With DD-RSH-CAM, we obtain for a F self-interstitial in AsFS (P2_1/m) a transition level above valence band (+1/-1) of 1.79 eV and a transition level below conduction band (+1/-1) of 2.45 eV.

With DD-RSH-CAM, we obtain for a P vacancy defect in CdGe2P4Zn (I-4) a transition level above valence band (+1/0) of 0.52 eV, a transition level below conduction band (+1/0) of 1.40 eV, a transition level above valence band (0/-1) of 0.78 eV and a transition level below conduction band (0/-1) of 1.14 eV.

Calculations on Se on P's site in HgGa4P4Se (R3m) (site 3a at 0 0 0.05) with r2SCAN with HSE06 band edges (remark: further charges may be stable) yield a transition level above valence band (+1/-1) of 1.56 eV and a transition level below conduction band (+1/-1) of 0.07 eV.

Calculations on H at an interstitial site in beta-germanium disulphide with HSE06 yield a transition level above valence band (+1/-1) of 2.27 eV and a transition level below conduction band (+1/-1) of 1.20 eV.

Calculations on H at an interstitial site in layered lithium niobite with r2SCAN with HSE06 band edges yield a transition level above valence band (+1/0) of 1.50 eV, a transition level below conduction band (+1/0) of 0.90 eV, a transition level above valence band (0/-1) of 2.06 eV and a transition level below conduction band (0/-1) of 0.35 eV.

Calculations on In vacancy in Sr2InTaO6 (P21/c) with r2SCAN with HSE06 band edges yield a transition level above valence band (-2/-3) of 1.46 eV and a transition level below conduction band (-2/-3) of 4.38 eV.

Calculations on Se on Zn's site in MgZnSe2 (P-4m2) with HSE06 (remark: further charges may be stable) yield a transition level above valence band (+2/+1) of 0.41 eV, a transition level below conduction band (+2/+1) of 2.53 eV, a transition level above valence band (+1/0) of 0.76 eV, a transition level below conduction band (+1/0) of 2.18 eV, a transition level above valence band (0/-2) of 1.97 eV and a transition level below conduction band (0/-2) of 0.97 eV.

With DD-RSH-CAM, we obtain for Mg at the Al position in θ-aluminum(III) oxide (C2/m) (Wyckoff 4i, at 0.34 0 0.18 in direct coordinates) (remark: further charges may be stable) a transition level above valence band (0/-1) of 2.32 eV and a transition level below conduction band (0/-1) of 6.37 eV. Experiment gives Al2O3 (phase not stated) a defect level above the valence band of 0.7 eV (for Mg, acceptor on Al site, hole release energy). Experiment gives Al2O3 (sapphire, R-3c) a defect level above the valence band of 0.7 eV (single crystal, for Mg, 220 to 300 K, acceptor, thermal energy to free trapped hole, compensated crystals after UV excitation, thermal recombination kinetics).

With HSE06, we obtain for Ni at the In position in BiInS2Te (P2_1/m) a transition level above valence band (+3/+1) of 0.26 eV, a transition level below conduction band (+3/+1) of 1.35 eV, a transition level above valence band (+1/-1) of 0.81 eV and a transition level below conduction band (+1/-1) of 0.80 eV.

With r2SCAN with HSE06 band edges, we obtain for Al at an interstitial site in cubic diamond (carbon) a transition level above valence band (+3/+2) of 0.67 eV, a transition level below conduction band (+3/+2) of 4.63 eV, a transition level above valence band (+2/+1) of 1.63 eV and a transition level below conduction band (+2/+1) of 3.68 eV.

Calculations on Zr at the Tb position in Cs3DyS6Tb2 (C2/m) with r2SCAN+rVV10 with HSE06 band edges (remark: further charges may be stable; 4f levels left out) yield a transition level above valence band (+1/0) of 2.50 eV and a transition level below conduction band (+1/0) of 0.49 eV.

Calculations on a Te-on-Cd antisite defect in ordered Cd0.5Zn0.5Te (Cm) (site 2a: 0.24 0 0.74) with HSE06 (remark: further charges may be stable) yield a transition level above valence band (+2/+1) of 0.10 eV, a transition level below conduction band (+2/+1) of 1.73 eV, a transition level above valence band (+1/0) of 0.39 eV, a transition level below conduction band (+1/0) of 1.44 eV, a transition level above valence band (0/-2) of 1.47 eV and a transition level below conduction band (0/-2) of 0.36 eV.